[r²SCAN] CsMn2P2 (I4/mmm) (remark: has imaginary modes; without LO-TO splitting): highest-frequency Γ mode without LO–TO splitting = 327 1/cm
[r²SCAN] PdPt₁₄As (Amm2, #38): theoretical Eg = 0.00 eV
[HSE06 + SOC] Ca₅SnTe₆ (C2/m, #12), conduction-band electrons: S at carrier concentration 1e+18 cm⁻³ and T = 300 K = -484 μV K⁻¹, S at carrier concentration 1e+19 cm⁻³ and T = 300 K = -289 μV K⁻¹, S at carrier concentration 1e+20 cm⁻³ and T = 300 K = -116 μV K⁻¹, S at carrier concentration 1e+21 cm⁻³ and T = 300 K = -25 μV K⁻¹
[r²SCAN] FeₓTa₁₋ₓB (x = 0.5) (Cmcm, #63), randomly mixed alloy: heat of mixing = 143.9 meV/atom, regular-solution coefficient of the mixing energy = 1.151 eV per shared site, net spin magnetic moment per atom = 0.59 μ_B/atom, density = 10.73 g cm⁻³, V/V_Vegard − 1 = 4.6 %
[r2SCAN+rVV10] Sc₃Te₄ (Pbam, #55): plasma frequency ωp = 2.09 eV, r.m.s. Fermi speed = 3.71 ×10⁵ m/s, bulk resistivity × electron mean free path = 43.3 ×10⁻¹⁶ Ω m², ħω_p,min = 1.69 eV, maximum plasma frequency = 2.69 eV, ρ0λ along the best axis = 25.9 ×10⁻¹⁶ Ω m²
[r2SCAN with HSE06 band edges] Zn₂SnSiP₄ (I-4, #82), Al-for-Si substitution, under the most favorable growth conditions for the defect: formation energy (EF = Eg/2) = -0.03 eV
[HSE06] α-quartz GeO2 (P3121): theoretical direct band gap = 5.58 eV, theoretical energy gap including spin-orbit interaction = 5.48 eV, density = 4.11 g cm⁻³, E_compound − E_competing phases = 11 meV/atom; vs experiment: band gap 6.6 eV (hexagonal, quartz type), density 4.2797 g/cm³ (quartz form, X-ray)
[r²SCAN] Hf₂TcAl (P4/mmm, #123): formation energy = -0.55 eV/atom
[r²SCAN] Pd₉PtSb₂ (P4/mmm, #123): D(EF) with spin-orbit interaction = 0.59 per eV per atom
[SOGGA] RuAl2 (I4/mmm), Na substituting for Ru, 1 in 9: theoretical energy gap between occupied and unoccupied states = 0.000 eV
[r2SCAN shifted to the HSE06 gap] NaAlSbH (R-3m, #166): theoretical absorption edge offset above Eg = 0.63 eV, direct optical absorption onset E_onset at 10 μm⁻¹ = 3.15 eV, direct absorption coefficient at 589 nm = 0.00 per μm, theoretical maximum power conversion efficiency of a 0.5 μm thick solar cell from direct absorption = 5.6 %
[r²SCAN] GdScO2 (R-3m): convex hull distance ΔE_hull = 101 meV/atom, E_coh = 6.52 eV/atom, density = 5.59 g cm⁻³
[r²SCAN] SrPt₂ZnIn (I-4m2, #119): λ at the reflectance dip = 550 nm, reflectance at the dip = 47 %
[PBEsol] Ta₄Al (I4/m, #87): mean density of states in a window of roughly ±0.2 eV centred on EF = 0.906 states/eV per atom, ħω_p (directional average) = 3.674 eV, free-carrier plasma energy in the ab plane = 3.287 eV, unscreened plasma frequency along c = 4.346 eV, direction-averaged ρλ = 13.08 10⁻¹⁶ Ω m², ab-plane ρ × λ = 16.10 10⁻¹⁶ Ω m²
[r²SCAN] Ca2PbOsO6 (R3): lead electric field gradient (Vzz) = 8.56 ×10²¹ V/m², asymmetry parameter η of the Pb EFG tensor = 0.00
[PBEsol] Mo6RuNi (Pm-3): lowest optical phonon frequency at Γ (imaginary shown as negative) = 77.54 1/cm
[r²SCAN] Y₈As₃Se₅ (R-3m, #166): λ at the reflectance dip = 600 nm, reflectance at the dip = 5 %
[rVV10] Ge₂STe (R3m, #160): volume = 25.5 A^3/atom
[LDA] In₂Al₃Sb₅ (I-4m2, #119), at 1 GPa (remark: doubtful: the result may owe much to the strain of another method's geometry): theoretical Eg = 0.57 eV
[r2SCAN+U] cavoite (CaV₃O₇): formation energy = -2.72 eV/atom
[RPBE] monoclinic WO2 (P21/c): spin contribution to the W magnetic moment = 0.00 Bohr magnetons
[HSE06] HZO (HfZrO₄) (Pc, #7), Hf-site vacancy next to a Si-for-Hf substitution, ordered mixed crystal (remark: Si_Hf–v_Hf(-4) may not be converged; some electrons of Si_Hf(-2) may be the host's own; v_Hf can rearrange into a lower defect): binding energy of the complex (n-type limit, EF = Ec, positive = bound) = 0.03 eV
[r²SCAN] La₂Ir₄CuSn₃ (P-4m2, #115): volume-normalized absorption cross section of a small nanosphere in water (400–700 nm) = 17 μm²/μm³, volume-normalized absorption cross section of a small nanosphere in water (700–1350 nm) = 4.7 μm²/μm³
[r²SCAN] aluminum diboride (AlB₂) (P6/mmm, #191), (10-11) surface plane, B-terminated, with Al beneath: electron work function = 4.37 eV
[r²SCAN] Ba₁₂Rh₂Au₅ (C2/m, #12): density of states at the Fermi level = 0.63 per eV per atom
[r2SCAN + SOC] CsAuF6 (R-3), electrons (remark: The electrons are so heavy that they may hop rather than move in bands, which the calculation assumes): max. power factor/τ (T = 300 K) = 11 ×10¹⁰ W/(m K² s), max. power factor/τ (T = 600 K) = 7.7 ×10¹⁰ W/(m K² s), max. power factor/τ (T = 900 K) = 5.5 ×10¹⁰ W/(m K² s)
[HSE06 + SOC] InAs₁₋ₓPₓ (x = 0.8125)/InₓGa₁₋ₓSb (x = 0.5625) heterojunction grown on Al₀.₂₅Ga₀.₇₅Sb(110): CBM of In₀.₅₆₂₅Ga₀.₄₃₇₅Sb relative to InAs₀.₁₈₇₅P₀.₈₁₂₅ = 0.663 eV, theoretical band gap of InAs₀.₁₈₇₅P₀.₈₁₂₅ = 0.632 eV
[r²SCAN] NpNiSi₃ (I4mm, #107): reflectance at 450 nm = 53 %, reflectance at 550 nm = 53 %, reflectance at 633 nm = 54 %, reflectance at 650 nm = 53 %
[PET-OMat-S (machine-learned potential)] In₄P₂NSb (P3m1, #156): lowest optical phonon frequency at Γ (imaginary shown as negative) = 28.60 1/cm
[r2SCAN+U] NiTe₆O₁₃ (R-3, #148): number of electrons in occupied 2p states per O atom = 5.0, occupied O 2p band center relative to the valence band maximum = -2.99 eV
[r2SCAN+U and HSE06] TiVO₄ (Pmn2₁, #31): piezoelectric stress coefficient e33 maximized over crystal orientation = 0.82 C m⁻², highest longitudinal piezoelectric charge constant d = 7.7 pC/N, maximum piezoelectric strain constant in shear = 18.8 pC/N, hydrostatic piezoelectric strain coefficient (magnitude) = 1.7 pC/N, largest longitudinal open-circuit electric field per unit uniaxial stress = 32.8 mV m/N, square of the maximum thickness-mode electromechanical coupling factor = 1.3 %
[r²SCAN] TiIrZn₂ (P2₁/m, #11): 3d-projected local density of states at the Fermi level per eV per titanium atom = 0.75, 5d-projected local density of states at the Fermi level per eV per iridium atom = 0.35, 3d-projected local density of states at the Fermi level per eV per zinc atom = 0.014